First-principles data

compound & symmetry & system & theory & remark & result \\
\hline
Ba1 Zn4 & I4/mmm, tetragonal & - & r2SCAN meta-GGA & - & absorption of a small sphere in water (400 to 700 nm) 20 μm²/μm³; absorption of a small sphere in water (700 to 1350 nm) 4.6 μm²/μm³ \\
Br1 La1 O7 Pb6 & Cmcm, orthorhombic & - & r2SCAN+rVV10 & - & elastic constant (C11) 42.6 GPa; elastic constant (C12) 20.4 GPa; elastic constant (C13) 30.3 GPa; elastic constant (C22) 32.4 GPa; elastic constant (C23) 19.3 GPa; elastic constant (C33) 92.6 GPa \\
C$_{15}$H$_{15}$NO$_{4}$S & P$\bar{1}$, triclinic & - & r2SCAN+rVV10 & - & energy above hull 217 meV/atom; cohesive energy 4.94 eV/atom; density 1.47 g/cm³ \\
strontium amide (Sr(NH$_{2}$)$_{2}$) & I4$_{1}$/amd, tetragonal & electron carriers & HSE06 + SOC & - & Seebeck coefficient at 600 K (doping 1e+18 per cm³) -487 μV/K; Seebeck coefficient at 600 K (doping 1e+19 per cm³) -292 μV/K; Seebeck coefficient at 600 K (doping 1e+20 per cm³) -120 μV/K \\
Bi1 O3 Y1 & Pnma, orthorhombic & - & r2SCAN meta-GGA & - & strongest infrared line 328 cm-1; strongest infrared line's intensity 1048 km/mol; total infrared intensity 5064 km/mol; highest polar longitudinal frequency 610 cm-1 \\
NaTi8O13 & P1 & - & r2SCAN+U & - & electron density of states mass 6.3 m_e; effective density of conduction states at 300 K 3.9e+20 per cm³; distance to the next conduction band of its spin 0.08 eV; hole density of states mass 21 m_e; effective density of valence states at 300 K 2.5e+21 per cm³; distance to the next valence band of its spin 0.11 eV \\
Br6 K1 Na1 Sr2 & R3, rhombohedral & neutral vacant bromine site (Va$_{Br}$) (site 2 of 2), 30-atom cell, chemical potentials of the pure elements & HSE06 hybrid DFT & - & defect formation energy 4.27 eV \\
Pd1 Sn1 Sr1 & Pnma, orthorhombic & - & r2SCAN meta-GGA & - & resistivity times mean free path along worst axis 32.1 ×10⁻¹⁶ Ω m² \\
a-HfO$_{2}$ & - & lead atom occupying a hafnium site (Pb$_{Hf}$), mean value for the sites sampled & HSE06 hybrid DFT & this method missed its lab check; a learned potential made the glass; only 1 of 5 sites gave a value & vertical level above valence band (charge 0 to +1) -0.19 eV; vertical level below conduction band (charge 0 to +1) 5.80 eV \\
Mg2 N4 Si1 Sn1 & I$\bar{4}$2m, tetragonal & - & r2SCAN meta-GGA & - & electron Frohlich coupling 0.574; electron polaron binding 52 meV; electron polaron mass 0.29 m_e; hole Frohlich coupling 1.63; hole polaron binding 149 meV; hole polaron mass 2.5 m_e \\
Pt1 Se2 Sr1 & Immm, orthorhombic & - & r2SCAN meta-GGA & - & volume 24.0 Å³ per atom \\
C3 Cr2 Ga3 Mn4 & C2/c, monoclinic & - & r2SCAN meta-GGA & - & nearest neighbours (Cr–C) 1.98 Å; nearest neighbours (Mn–C) 2.01 Å; nearest neighbours (Mn–Ga) 2.66 Å \\
La2Pt3Zn4Ga & P-4m2 & - & r2SCAN meta-GGA & - & electrons per atom (filled shells, La 5d) 2.3; band centre from the Fermi level (filled shells, La 5d) -2.77 eV; electrons per atom (filled shells, La 4f) 0.2; band centre from the Fermi level (filled shells, La 4f) -2.03 eV; electrons per atom (filled shells, Pt 5d) 9.2; band centre from the Fermi level (filled shells, Pt 5d) -3.34 eV \\
Al3 Fe2 & P$\bar{3}$m1, trigonal & in the Fe$_{2}$Ga$_{3}$ lattice & r2SCAN meta-GGA & - & net moment 0.86 μB per atom \\
Au1 Rh3 Y4 & P4/mmm, tetragonal & - & r2SCAN meta-GGA & metallic, and in good metals electrons carry most of the heat & Debye temperature 233 K; minimum lattice thermal conductivity 0.59 W/(m K) \\
Mg3 Y1 Zn4 & P4/mmm, tetragonal & - & r2SCAN meta-GGA & - & interband ε2 (3 eV) 11; interband ε2 (5 eV) 5.0 \\
MgF$_{2}$ (100) covered by Be (0001) & - & - & r2SCAN+rVV10 & - & shortest distance across 1.69 Å; interface dipole 0.705 eV \\
Ca1 Cu6 O8 & Fm$\bar{3}$m, cubic & - & r2SCAN+U & - & shear modulus 45 GPa; Young's modulus 121 GPa \\
N4 W1 Zn3 & I$\bar{4}$2m, tetragonal & - & DFT-LDA & doubtful & mean electron mass 0.63 electron masses \\
Te4 Tl5 U1 & C2/m, monoclinic & - & r2SCAN+rVV10 & - & computed band gap with spin-orbit coupling 0.00 eV \\
a-Si$_{27.4}$Al$_{12.9}$O$_{30.4}$N$_{29.2}$ & - & - & r2SCAN+rVV10 & a learned potential made the glass & density 2.91 g/cm³ \\
Rb2Pa2UTe6 & C2/m & - & r2SCAN+rVV10 & - & site moments (Pa) 1.28 μB; site moments (U) 2.70 μB \\
LiIrCu & C2/m & - & r2SCAN meta-GGA & - & energy of formation -0.14 eV per atom \\
eta-Mn3N2 & I4/mmm & (001) surface & r2SCAN meta-GGA & - & work function 3.42 eV \\
Ca2 Se3 Sr1 & P$\bar{3}$m1, trigonal & small electron polaron & r2SCAN+rVV10 & no self-trapped carrier was found & trapping energy 0.00 eV \\
Co1 Li1 Ni3 O8 & R$\bar{3}$m, rhombohedral & temperature: 300 & Boltzmann equation in PET-MAD, on a structure that the potential relaxed and DFT didn't & - & mean lattice thermal conductivity at 300 K by the Boltzmann equation in a learned potential 29.69 W/(m K); lattice thermal conductivity in its best direction at 300 K by the Boltzmann equation in a learned potential 32.42 W/(m K); lattice thermal conductivity in its worst direction at 300 K by the Boltzmann equation in a learned potential 24.24 W/(m K); ratio of the best direction's lattice thermal conductivity to the worst's at 300 K by the Boltzmann equation in a learned potential 1.34; mean lattice thermal conductivity with one isotope of each element at 300 K by the Boltzmann equation in a learned potential 30.61 W/(m K); mean width of the phonons, as a share of their frequency, at 300 K by the Boltzmann equation in a learned potential 1.10 % \\
PmSnSbO6 & P-31c & - & r2SCAN meta-GGA & - & mean electron mass 0.40 electron masses \\
As1 Ga3 In3 P5 & P3m1, trigonal & +1% [1$\bar{1}$00] uniaxial strain & PET-MAD-S 1.6 (machine-learned potential) & - & volume 23.5 Å³ per atom \\
Bi2 K3 Pm1 Se6 & C2/m, monoclinic & - & r2SCAN+rVV10 shifted to the HSE06 gap & 4f levels left out & computed onset above band gap 0.39 eV; onset of direct absorption at 10 per μm 3.04 eV; direct absorption at 589 nm 0.00 per μm; efficiency of an ideal solar cell 0.5 μm thick by direct absorption 4.7 % \\
β-tellurium dioxide & Pbca, orthorhombic & tin atom occupying a tellurium lattice site (Sn$_{Te}$) & HSE06 hybrid DFT & further charges may be stable & transition level above valence band (0/-2) 2.45 eV; transition level below conduction band (0/-2) 0.84 eV \\
Ba2 O4 Pt1 & I4/mmm, tetragonal & - & r2SCAN meta-GGA & - & electrons per atom (filled shells, Ba 5p) 5.9; band centre from the Fermi level (filled shells, Ba 5p) -11.41 eV; electrons per atom (filled shells, Pt 5d) 7.6; band centre from the Fermi level (filled shells, Pt 5d) -3.94 eV; electrons per atom (filled shells, O 2p) 5.2; band centre from the Fermi level (filled shells, O 2p) -2.76 eV \\
Al3MoO6 & Pna21 & double counting: following, bands: r2scan, kelvin: 600 & r2SCAN+DMFT at 600 K & - & magnetic ions' share of the states at the poorer edge of the gap by DMFT, taken as 0 if there is no gap or a wide band sets it 89 % \\